DFT results

SrIn (Cmcm, no. 63) by HSE12s => cell volume (8 atoms) 286.6 Å³
BaFeMnP2 (I-4m2, no. 119) by PBEsol => cell volume 174.5 Å³, number of formula units Z 2
PbBiTe2Br (Pnma, no. 62) by r²SCAN+rVV10 => cell volume (20 atoms) 707.8 Å³
ilmenite NaBiO3 (R-3) by r²SCAN => cell volume (hexagonal axes, 30 atoms) 429.9 Å³
LiSnBi2Sb (R-3m, no. 166) by r²SCAN+rVV10 => cell volume (hexagonal axes, 30 atoms) 896.1 Å³
Nb2W3S5Se5 (Cm, no. 8) by PBE+D3(BJ) => cell volume (30 atoms) 571.8 Å³
NbSe2 (C2/m) by SCAN+rVV10 => cell volume 131.5 Å³, number of atoms in the cell 6
NaCaBr3 (R-3, no. 148) by r²SCAN => cell volume (hexagonal axes) 939.3 Å³, number of atoms in the cell 30
BaAl2Se4 (Cccm, no. 66) by PBEsol => cell volume (28 atoms) 784.1 Å³, volume per atom 28.00 Å³
TaNb7N8 (P-6m2, no. 187) by PET-OMat-S (machine-learned potential) => cell volume 174.5 Å³, number of formula units Z 1
Co2Nb4O13 (C2/m, no. 12) by r²SCAN+U => cell volume 478.4 Å³, number of atoms in the cell 38
Cd3Zn2Se4Te (Imm2, no. 44) by PBEsol => cell volume (20 atoms) 532.9 Å³, volume per atom 26.65 Å³